{"formula": "ordered FeGa₀.₂Al₀.₈", "sg": "P4/mmm", "xc": "DFT-PBEsol", "volume of the conventional unit cell (10 atoms) [Å³]": 115.5, "volume per atom [Å³]": 11.55}
{"formula": "YAu₂Cd", "sg": "Fm3̄m", "xc": "DFT-r2SCAN", "volume of the conventional unit cell [Å³]": 332.5, "number of atoms in the cell": 16}
{"formula": "TaNb2Mo3", "sg": "I4/mmm", "xc": "DFT-HSE06", "volume of the conventional unit cell [Å³]": 394.9, "number of formula units Z": 4}
{"formula": "Sc₂Ru₅B₄", "sg": "Pbam", "xc": "DFT-r2SCAN", "volume of the conventional unit cell (22 atoms) [Å³]": 253.7}